{"formula": "CsCl-type VFe", "xc": "r2SCAN", "wavelength of the dip in reflectivity [nm]": 580, "reflectance at the dip [%]": 45}
{"formula": "Ca3Zn4Ga4", "sg": "Immm", "xc": "r2SCAN", "wavelength of the dip in reflectivity [nm]": 460, "reflectance at the dip [%]": 39}
{"formula": "NaSrAg2Te4", "sg": "I4mm", "xc": "r²SCAN+rVV10", "wavelength of the dip in reflectivity [nm]": 550, "reflectance at the dip [%]": 18}
{"formula": "CaZrAs₂", "sg": "R3̄m", "xc": "r2SCAN", "wavelength of the dip in reflectivity [nm]": 460, "reflectance at the dip [%]": 27}
{"formula": "Sc₃RuIr₂", "sg": "P3̄m1", "xc": "r2SCAN", "wavelength of the dip in reflectivity [nm]": 420, "reflectance at the dip [%]": 35}
{"formula": "Ca₃Pt₃Ga₈", "sg": "Immm", "xc": "r2SCAN", "wavelength of the dip in reflectivity [nm]": 410, "reflectance at the dip [%]": 51}
{"formula": "Sc₂HfAl₆", "sg": "P6/mmm", "xc": "r2SCAN", "wavelength of the dip in reflectivity [nm]": 560, "reflectance at the dip [%]": 48}
{"formula": "Pd2ZnAl4", "sg": "P4/mmm", "xc": "r2SCAN", "wavelength of the dip in reflectivity [nm]": 650, "reflectance at the dip [%]": 48}
{"formula": "TiRhPdIn", "sg": "F4̄3m", "xc": "r2SCAN", "wavelength of the dip in reflectivity [nm]": 520, "reflectance at the dip [%]": 42}
{"formula": "TiPt₂Zn₃", "sg": "C2/m", "xc": "r2SCAN", "wavelength of the dip in reflectivity [nm]": 450, "reflectance at the dip [%]": 53}
{"formula": "C₂₀H₂₀AsF₆O₄S₁₂", "sg": "P1̄", "xc": "r²SCAN+rVV10", "wavelength of the dip in reflectivity [nm]": 650, "reflectance at the dip [%]": 8}
{"formula": "SrAg₂Zn₂", "sg": "I4/mmm", "xc": "r2SCAN", "wavelength of the dip in reflectivity [nm]": 600, "reflectance at the dip [%]": 74}